DFT results

scandium monoxide in P6$_{3}$/m, #176; DFT-r2SCAN; volume 16 Å³/atom
TiPdPb in F-43m, #216, Pb-site Al, on 1 of 8 sublattice sites; OFR2 (remark: doubtful: it includes the strain energy of another functional's geometry); substitution energy -0.4 eV